Computed values

vdW-DF3-opt1 predicts that alpha-elemental nitrogen in Pa$\bar{3}$ has a volume of the conventional unit cell of 159.2 Å³, a number of atoms in the cell of 8 and a volume per atom of 19.90 Å³. r2SCAN predicts that MgPtC$_{2}$N$_{2}$ in R$\bar{3}$m has a volume of the conventional unit cell (hexagonal axes) of 217.8 Å³, a number of atoms in the cell of 18 and a volume per atom of 12.10 Å³. PBEsol predicts that PtCrO2 in R-3m (remark: not the ground state) has a volume of the conventional unit cell (hexagonal axes, 12 atoms) of 131.9 Å³. r2SCAN+rVV10 gives AlZnPO in P2 a volume of the conventional unit cell of 478.7 Å³ and a number of formula units Z of 8. LAK gives AlScN$_{2}$ in R$\bar{3}$m a volume of the conventional unit cell (hexagonal axes, 12 atoms) of 119.8 Å³. OFR2 predicts that Ga$_{4}$InAs$_{3}$Sb$_{2}$ in R3m has a volume of the conventional unit cell (hexagonal axes) of 778.4 Å³ and a number of atoms in the cell of 30. PBE gives AlPbKO$_{4}$ in I$\bar{4}$ a volume of the conventional unit cell (14 atoms) of 268.9 Å³. PBEsol gives Ag$_{2}$Ba$_{2}$CS in P$\bar{6}$m2 a volume of the conventional unit cell of 138.8 Å³ and a number of atoms in the cell of 6. PET-MAD-S 1.6 (machine-learned potential) predicts that Na2InScF6 in Fm-3m has a volume of the conventional unit cell of 721.7 Å³, a number of atoms in the cell of 40 and a volume per atom of 18.04 Å³. r2SCAN predicts that Sc2ZnGeO6 in R3 has a volume of the conventional unit cell (hexagonal axes, 30 atoms) of 323.5 Å³ and a volume per atom of 10.78 Å³. r2SCAN predicts that Zn$_{3}$CdMgTe$_{5}$ in R3m has a volume of the conventional unit cell (hexagonal axes) of 926.0 Å³ and a number of atoms in the cell of 30. LDA predicts that Al$_{2}$Rh$_{3}$Fe in P4/mmm has a volume of the conventional unit cell of 76.88 Å³, a number of atoms in the cell of 6 and a volume per atom of 12.81 Å³.